Simulation summary

According to DFT-r2SCAN, vanadium at the W position in WP2 (space group C2/m, No. 12) (V doping level: 25%) has a density of states within about 0.4 eV of the Fermi level of 0.362 states/eV per atom.
According to r2SCAN with HSE06 band edges, C_P in Ga5P3Se3 (space group Pmm2, No. 25) (1c site (0.5, 0, 0.75), most favorable growth conditions for this defect) has a formation energy with Fermi level in mid gap of 1.37 eV.
At the DFT-r2SCAN level, MgGe(PO4)2 (space group C2/m, No. 12) shows a computed least direct gap of 4.44 eV.
According to DFT-r2SCAN, the (100) surface of LaAu3In4 (space group P4/mmm) (ending in LaAuIn2 over Au2In2 and, on the other side, ending in Au2In2 over LaAuIn2) has a mean surface energy of 0.82 J/m² and a mean tensile surface stress averaged over directions of 1.2 N/m.
At the r2SCAN+rVV10 level, Cs3Pr2ScSe6 (space group C2/m) (remark: 4f levels left out) shows an energy above hull of 21 meV/atom and a density of 5.07 g/cm³.
At the DFT-r2SCAN level, Ca8Rh2Au (space group Cm, No. 8) shows a field gradient Vzz (Rh) of -5.88 ×10²¹ V/m² and a field gradient's asymmetry (Rh) of 0.20.
At the DFT-r2SCAN level, Pd2PtCu2 (space group Cmmm, No. 65) shows a density of 12.7 g/cm³.
According to r2SCAN+rVV10, K2NaAlP2 (space group Ibam, No. 72) has a mean phonon frequency (K) of 111 cm-1, a mean phonon frequency (Na) of 189 cm-1, a mean phonon frequency (Al) of 284 cm-1 and a mean phonon frequency (P) of 230 cm-1.
According to HSE12s, Ru_Rh in Nb2Mn3Rh (space group P6_3/mmc, No. 194) (1 of 6 replaced) (remark: doubtful: it relaxed to a cell whose proportions differ from the given one's by over 8%) has a density of states within about 0.4 eV of the Fermi level of 0.570 states/eV per atom.
According to PBE0, neutral v_O (3-fold site) in ZrVO4 (space group P2/c, No. 13) (24-atom simulation cell) has a computed gap between filled and empty levels of 2.886 eV, a net spin moment of the cell of 6 μB and a largest spin moment on one atom of 1.615 μB.
According to r2SCAN+U, NiAsO2 (space group R-3m, No. 166) has a mean Bader basin volume (Ni) of 8.2 Å³, a mean Bader basin volume (As) of 15.7 Å³ and a mean Bader basin volume (O) of 10.9 Å³.
According to TASK, karrooite (MgTi2O5) (space group Cmcm, No. 63) has a computed excess of the least direct gap over the band gap in TASK of 0.09 eV.
According to r2SCAN+rVV10, Na2PuCdSb2 (space group Pmc21) has a volume of 27 Å³/atom.
According to DFT-r2SCAN, LiZrSe2 (space group P-3m1) has a mean phonon frequency (Li) of 239 cm-1, a mean phonon frequency (Zr) of 131 cm-1 and a mean phonon frequency (Se) of 151 cm-1.
According to DFT-r2SCAN, the 121Sb Mössbauer effect in Au2InSb (space group Pm, No. 6) has an isomer shift against InSb (Sb) of -2.51 mm/s, a quadrupole coupling (Sb) of 0.53 mm/s, a field gradient Vzz (Sb) of -1.22 ×10²¹ V/m² and a field gradient's asymmetry (Sb) of 0.78.
According to DFT-r2SCAN, NaCl-type ThS has a states at Fermi level with spin-orbit coupling of 0.63 per eV per atom.
According to DFT-r2SCAN, Ti3Fe2In (space group P4/mmm, No. 123) has an interband ε2 (0.5 eV) of 47, an interband ε2 (0.75 eV) of 30, an interband ε2 (1 eV) of 25, an interband ε2 (1.25 eV) of 24, an interband ε2 (1.5 eV) of 28 and an interband ε2 (2 eV) of 23.
According to SevenNet-0 (machine-learned potential), Ag2MgSiO4 (space group I-42m, No. 121) has a lowest optical phonon at the zone centre (negative if imaginary) of 33.97 cm⁻¹.
At the DFT-r2SCAN level, CsZnRhF6 (space group Imma) shows a mean Bader charge (Cs) of 0.95 e, a mean Bader charge (Zn) of 1.54 e, a mean Bader charge (Rh) of 1.68 e and a mean Bader charge (F) of -0.70 e.
At the DFT-r2SCAN level, Ba2IrPdZn6 (space group Fm-3m, No. 225) shows a field gradient Vzz (Ba) of 0.00 ×10²¹ V/m², a field gradient Vzz (Ir) of 0.00 ×10²¹ V/m², a field gradient Vzz (Pd) of 0.00 ×10²¹ V/m², a field gradient Vzz (Zn) of -13.8 ×10²¹ V/m², a field gradient's asymmetry (Zn) of 0.00 and a quadrupole coupling size (Zn) of 40.8 MHz.
According to r2SCAN+rVV10, C3H9AsN6O4 (space group P-1) has an electrons per atom (filled shells, C 2p) of 1.9, a band centre from the valence band top (filled shells, C 2p) of -6.39 eV, an electrons per atom (filled shells, H 1s) of 0.5, a band centre from the valence band top (filled shells, H 1s) of -7.32 eV, an electrons per atom (filled shells, As 4s) of 0.6 and a band centre from the valence band top (filled shells, As 4s) of -9.20 eV.
According to DFT-r2SCAN, Sr2MgRh2 (space group P4/mbm, No. 127) has a mean Bader basin volume (Sr) of 19.6 Å³, a mean Bader basin volume (Mg) of 12.2 Å³ and a mean Bader basin volume (Rh) of 34.3 Å³.
According to PBEsol+DMFT at 600 K with U = 6.8 eV and a fixed double counting, Ni2Pd3 (space group C2/c, No. 15) (u: 6.8, double counting: fixed, bands: pbesol, kelvin: 600) has a magnetic ions' share of the states at the poorer edge of the gap by DMFT, taken as 0 if there is no gap or a wide band sets it of 0.00 %.
At the r2SCAN with HSE06 band edges level, N_O in NZP-type SrZr4(PO4)6 (Wyckoff site 18f, x = 0.0, y = 0.18, z = 0.09, optimal growth conditions for forming this defect) shows a formation energy with Fermi level at valence band top (charge 0) of 2.44 eV and a formation energy with Fermi level at valence band top (charge -1) of 5.14 eV.
At the HISS level, CaTiPt2Sn (space group I-4m2, No. 119) shows a density of states within about 0.2 eV of the Fermi level of 0.538 states/eV per atom.
According to DFT-PBEsol, a CoNi3(11-20) slab (space group P-6m2, No. 187) (film 7.4 angstroms in thickness) has a work function of 4.6 eV.
According to r2SCAN+rVV10, C24H20Mn3N10O10 (space group P-1, No. 2) has a Curie temperature of 8.5 K, a mean field temperature of 26 K, a Curie Weiss temperature of -23 K, a magnon bandwidth of 3.7 meV, a spin wave stiffness of 13 meV Å² and an exchange stiffness of 0.04 pJ/m.
At the DFT-PBEsol level, a slab cut parallel to the (100) plane of CsHSe (thickness t ≈ 10 Å (ordered-cell indices), Na substitution at the outermost Cs sites) shows a computed smallest direct gap of 2.477 eV.
According to DFT-PBEsol, the (0001) surface of Ta9Sn3N4 (space group P63/mcm) has a work function of 4.7 eV.
According to DFT-PBEsol, Ba3Pd3Zn3AlSi2 (space group Cm, No. 8) has a density of 6.033 g/cm³, a mean distance to the nearest neighbour of 2.689 Å, a lattice constant a of 7.515 Å, a lattice constant b of 13.02 Å, a lattice constant c of 6.215 Å and a β of the conventional cell of 113.8 °.
At the r2SCAN+rVV10 level, Tl2Se3 (space group R-3m) shows a net moment of 0.0 μB/atom.
At the DFT-HSE06 level, Cs2KCrF6 (space group Fm-3m, No. 225) shows a computed least direct gap of 5.95 eV.